First-principles data

orthorhombic SiAs<sub>2</sub> (Pbam, #55) / HSE06 / calculated band gap 1.50 eV
BaGdGe<sub>2</sub> (Cmcm, #63) / PBEsol / calculated band gap 0.00 eV